DFT results

Sc₃AgGa₅ intermetallic [P6̄2m] was studied in LDA, where its cell volume V equals 152.1 Å³ and its number of atoms in the cell equals 9. the yttrium indium oxide Y₃InO [Pm3̄m] was studied in r²SCAN, where its conventional cell volume equals 108.7 Å³ and its number of atoms in the cell equals 5. Zn3Ge2Se4S3 [C2221] was studied in r²SCAN, where its volume of the unit cell (Z = 4) equals 1135 Å³ and its volume per atom equals 23.64 Å³. the calcium rhodium silicide Ca₂Rh₃Si [R3̄m] was studied in r²SCAN, where its conventional cell volume (hexagonal axes, 18 atoms) equals 307.4 Å³. Fe₃GaIn₂ intermetallic [P4/mmm] was studied in LDA (remark: doubtful: it relaxed to a cell whose proportions differ from the given one's by over 8%), where its conventional cell volume (6 atoms) equals 80.87 Å³. the copper magnesium zinc fluoride CuMgZnF₆ [P4₂nm] was studied in r²SCAN, where its cell volume (Z = 2) equals 200.9 Å³ and its volume per atom equals 11.16 Å³. Within RPBE, bcc Ta is found to have a unit cell volume of 37.18 Å³, a number of atoms in the cell of 2 and a volume per atom of 18.59 Å³. Within AM05, the neodymium telluride Nd₃Te₄ [I4̄3d] is found to have a cell volume of 828.5 Å³ and a number of atoms in the cell of 28. Within r2SCAN+D4, Br₃INb [Immm] is found to have a unit cell volume of 637.6 Å³ and a number of atoms in the cell of 20. Within MACE-MPA-0 (machine-learned potential), NbW intermetallic [Cmmm] is found to have a unit cell volume of 68.03 Å³ and a number of formula units Z of 2. the lead magnesium cobalt fluoride PbMgCoF₆ [P3̄1c] was studied in r2SCAN+U, where its volume of the conventional unit cell equals 257.0 Å³, its number of atoms in the cell equals 18 and its volume per atom equals 14.28 Å³. Within r²SCAN, C₄Hf₃N₄TaZr₄ [R3̄m] is found to have a conventional cell volume (hexagonal axes) of 582.2 Å³ and a number of formula units Z of 3. Within SevenNet-l3i5 (machine-learned potential), C₂SiW [P6₃mc] is found to have a unit cell volume (8 atoms) of 91.62 Å³. ZrAu₈ intermetallic [I4/mmm] was studied in PBEsol, where its unit cell volume equals 313.5 Å³ and its number of atoms in the cell equals 18. the manganese rhodium gallium silicide Mn₃Rh₃GaSi₂ [P6̄2m] was studied in PBE, where its unit cell volume equals 128.4 Å³ and its number of atoms in the cell equals 9. PbBiAsF2 [R3m] was studied in rev-vdW-DF2, where its cell volume V (hexagonal axes, 30 atoms) equals 694.8 Å³.